Calculated properties

formula & symmetry & system & method & remark & result \\
\hline
InP(110) with a Ni₃Ge overlayer & - & - & r2SCAN with HSE06 band edges & this method failed its lab check & electron barrier 0.31 eV; hole barrier 1.02 eV \\
Cu₂MgSnTe₄ & No. 121 & absolute temperature 300 K & r2SCAN+rVV10 & - & median free path (heat carriers) 100 nm; median speed (heat carriers) 1.8 km/s; median lifetime (heat carriers) 56 ps \\
SnAsSe3 & - & sheet, two layers, parallel, Se over Se & rev-vdW-DF2 & - & density of states within about 0.2 eV of the Fermi level 0.543 states/eV per atom; binding energy of the two layers 0.233 J/m² \\
Ca₂LaNbO₆ & No. 146 & Ca on the La site & r2SCAN with HSE06 band edges & - & zero phonon line (electron capture at charge 0) 4.32 eV; relaxation energy (electron capture at charge 0) 1.18 eV; mean phonon energy (electron capture at charge 0) 51 meV; lower bound on the Huang Rhys factor (electron capture at charge 0) 23.1; classical barrier to nonradiative capture (electron capture at charge 0) 2.08 eV; emission peak if radiative (electron capture at charge 0) 3.14 eV \\
orthorhombic TiSi(110) deposited on cubic InP(110) & - & - & r2SCAN+rVV10 & this method failed a lab check: work of separation & work of separation 1.65 J/m² \\
AlBi₄InSr₂ & No. 123 & superlattice with 1/1 periodicity & GGA-PBEsol & - & bulk modulus 43 GPa \\
OSe₃Te & No. 1 & - & r2SCAN+rVV10 & - & mean Bader basin volume (Te) 22.8 Å³; mean Bader basin volume (Se) 29.6 Å³; mean Bader basin volume (O) 14.6 Å³ \\
GaMgNO & No. 29 & - & r²SCAN & - & electron mass (along c) 0.25 m_e; electron mass (along b) 0.27 m_e; electron mass (along a) 0.27 m_e \\